DFT results

At the revPBE+D3 level, rutile MnF2 (P42/mnm) (remark: D3 may have made this false; the highest polar mode's) shows a zone-center transverse-optic mode frequency ωTO of 337 cm⁻¹. At the HSE06+D3 level, rock-salt LaS (Fm-3m) shows a zone-center transverse-optic mode frequency ωTO of 286 cm⁻¹. According to PBE0, double perovskite barium magnesium tungstate (Fm-3m, cubic) (remark: the highest polar mode's) has a zone-center transverse-optic mode frequency ωTO of 596 cm⁻¹. At the RPBE level, cubic BAs (F-43m) shows a zone-center transverse-optic mode frequency ωTO of 670 cm⁻¹. When it is measured, the zone-centre TO phonon is 695 cm⁻¹ (zinc blende, Raman scattering).